Formula  Space group  Functional  Isochoric heat capacity (50 K) [J/(mol K)]  Isochoric heat capacity (100 K) [J/(mol K)]  Isochoric heat capacity (200 K) [J/(mol K)]  Isochoric heat capacity (298 K) [J/(mol K)]  Isochoric heat capacity (600 K) [J/(mol K)]  Isochoric heat capacity (1000 K) [J/(mol K)]
Na2Ta4O11  R-3c  r²SCAN  61  148  264  325  391  411